First-principles data

4H-silicon carbide, defect pair of Ge substituting for Si and the O interstitial
functional: HSE06
binding energy (positive if they attract) (Fermi level at the valence band's top): -0.22 eV
binding energy (positive if they attract) (Fermi level at mid-gap): -0.11 eV
binding energy (positive if they attract) (Fermi level at the conduction band's bottom): -0.12 eV
binding energy (positive if they attract) (between neutral defects): -0.11 eV

hafnium silicate [I4$_1$/amd, no. 141], defect pair of Ti substituting for Hf and a Hf monovacancy
functional: PBE0
remark: Ti_Hf–v_Hf(-4) may not be converged; v_Hf(-4) may not be converged
binding energy (positive if they attract) (Ti_Hf(0) + v_Hf(-4) → Ti_Hf–v_Hf(-4)): 0.57 eV

ordered Hf$_{0.5}$Zr$_{0.5}$O$_2$ [Pc, no. 7], defect pair of Mg substituting for Hf and Sc substituting for Hf, compositionally ordered alloy
functional: r2SCAN
remark: the host may rearrange around Mg_Hf–Sc_Hf(+2); the host may rearrange around Mg_Hf(+1); a lower state of Mg_Hf(+1) may be missing; the host may rearrange around Sc_Hf(+1)
binding energy (positive if they attract) (Mg_Hf(+1) + Sc_Hf(+1) → Mg_Hf–Sc_Hf(+2)): 0.95 eV

gallium nitride, defect pair of Al substituting for Ga and the Li interstitial
functional: HSE06
binding energy (positive if they attract) (Fermi level at the valence band's top): 0.00 eV
binding energy (positive if they attract) (Fermi level at mid-gap): 0.00 eV
binding energy (positive if they attract) (Fermi level at the conduction band's bottom): 0.00 eV
binding energy (positive if they attract) (between neutral defects): 0.00 eV